SrGaS3 [P-1] | r2SCAN | volume per atom 24 Å³/atom
MnNi5Zn2 [I4/mmm] | r2SCAN | volume per atom 11 Å³/atom